First-principles data

* CeMgHg2 [Fm-3m]: r2SCAN unit cell volume (Z = 4) 395.8 Å³
* Sc4SnPTe2 [P2/m]: r2SCAN unit cell volume 190.8 Å³, number of atoms in the cell 8
* LaTiIr2Ga [I-4m2]: r2SCAN unit cell volume 193.1 Å³, number of atoms in the cell 10
* smithsonite (zinc carbonate) [R-3c]: PBEsol unit cell volume (hexagonal axes) 280.5 Å³, number of formula units Z 6